According to r2SCAN+rVV10, non-crystalline (Ta<sub>2</sub>O<sub>5</sub>)<sub>0.522</sub>(Sc<sub>2</sub>O<sub>3</sub>)<sub>0.204</sub>(TiO<sub>2</sub>)<sub>0.23</sub>(La<sub>2</sub>O<sub>3</sub>)<sub>0.044</sub> (remark: a learned potential made the glass) has a Cahill-Pohl minimum thermal conductivity at 300 K of 0.87 W/(m K), a Cahill-Pohl minimum thermal conductivity at high temperature of 0.96 W/(m K), a longitudinal speed of sound of 4.61 km/s and a transverse speed of sound of 2.47 km/s.
According to r2SCAN+rVV10, amorphous Si56Mg44 oxide (remark: a learned potential made the glass) has a Cahill-Pohl minimum thermal conductivity at 300 K of 1.2 W/(m K), a Cahill-Pohl minimum thermal conductivity at high temperature of 1.5 W/(m K), a longitudinal speed of sound of 6.59 km/s and a transverse speed of sound of 3.66 km/s.
At the r2SCAN+rVV10 level, amorphous Al52Hf48 oxide (remark: a learned potential made the glass) shows a Cahill-Pohl minimum thermal conductivity at 300 K of 1.1 W/(m K), a Cahill-Pohl minimum thermal conductivity at high temperature of 1.3 W/(m K), a longitudinal speed of sound of 5.71 km/s and a transverse speed of sound of 3.01 km/s.
At the r2SCAN+rVV10 level, non-crystalline (In<sub>2</sub>O<sub>3</sub>)<sub>0.667</sub>(WO<sub>3</sub>)<sub>0.333</sub> (remark: a learned potential made the glass) shows a Cahill-Pohl minimum thermal conductivity at 300 K of 0.78 W/(m K), a Cahill-Pohl minimum thermal conductivity at high temperature of 0.85 W/(m K), a longitudinal speed of sound of 4.35 km/s and a transverse speed of sound of 2.17 km/s.
According to r2SCAN+rVV10, non-crystalline (SiO<sub>2</sub>)<sub>0.615</sub>(MgO)<sub>0.344</sub>(Al<sub>2</sub>O<sub>3</sub>)<sub>0.042</sub> (remark: a learned potential made the glass) has a Cahill-Pohl minimum thermal conductivity at 300 K of 1.2 W/(m K), a Cahill-Pohl minimum thermal conductivity at high temperature of 1.4 W/(m K), a longitudinal speed of sound of 6.33 km/s and a transverse speed of sound of 3.60 km/s.